Simulation summary

Task: estimate the MACE-MPA-0 (machine-learned potential) result for CaSrSn2O6 (Pmm2).
Answer: unit cell volume 138.3 Å³ and number of formula units Z 1

Q: What does HSE06+D3 give for C2H8N2 (P2_1/c)?
A: The cell volume V is 168.8 Å³ and the number of formula units Z is 2.

Q: What does r²SCAN give for Sc(OH)2Br (P2_1/m)?
A: The volume of the conventional unit cell is 138.8 Å³ and the number of formula units Z is 2.

Task: estimate the PBEsol result for HfSnO4 (Pmmm).
Answer: unit cell volume 148.2 Å³, number of atoms in the cell 12 and volume per atom 12.35 Å³

Q: What does PBE give for CaMn2O4 (C2/c)?
A: The volume of the conventional unit cell is 340.3 Å³ and the number of formula units Z is 4.

Q: What does r²SCAN give for Mg2NI (Pna2_1)?
A: The unit cell volume (16 atoms) is 345.8 Å³.

Q: What does r²SCAN give for Co4Al3SiGe4 (I-42m)?
A: The cell volume is 342.1 Å³ and the number of atoms in the cell is 24.

Task: estimate the r²SCAN result for AgGaSn (R3m).
Answer: cell volume (hexagonal axes, 9 atoms) 191.2 Å³